Calculated properties

- sodium telluride (111) (Fm-3m) with a rhenium(0001) (P63/mmc) overlayer: r2SCAN+rVV10 (remark: this method failed a lab check: work of separation) work of separation 0.830 J/m²
- cadmium selenide (111)A (F-43m) with a Bi4Te3(10-14) (R-3m) overlayer: r2SCAN+rVV10 work of separation 0.453 J/m², shortest distance across 2.96 Å, interface dipole -0.143 eV
- lead selenide (100) (Fm-3m) with a thallium hexachloroplatinate (100) (Fm-3m) overlayer: r2SCAN+rVV10 work of separation 0.24 J/m², shortest distance across 3.43 Å, interface dipole 0.14 eV
- HfMo2(110) (Fd-3m) with a niobium monoxide (110) (Pm-3m) overlayer: r2SCAN+rVV10 work of separation 4.02 J/m², shortest distance across 2.14 Å, contact potential -1.45 eV
- Pnma NiSi(011) on Pbca ZnSb(001): r2SCAN+rVV10 (remark: this method failed a lab check: work of separation) work of separation 1.37 J/m²
- hafnium oxide (101) (P42/nmc) with a tantalum nitride (100) (Fm-3m) overlayer, coincidence cell 2: r2SCAN+rVV10 (remark: this method failed a lab check: work of separation) work of separation 2.23 J/m²
- molybdenum(110) on A-type sesquioxide-type lanthanum oxide (0001): r2SCAN+rVV10 (remark: this method failed a lab check: a work of adhesion's change between two substrates) work of separation 1.62 J/m², work of adhesion (at most twice the metal's surface energy) 1.62 J/m², contact angle 121 degrees
- Sb2Te(0001) (P-3m1) with a Zr5Te4(110) (I4/m) overlayer: r2SCAN+rVV10 work of separation 0.586 J/m², shortest distance across 2.93 Å, contact potential -0.843 eV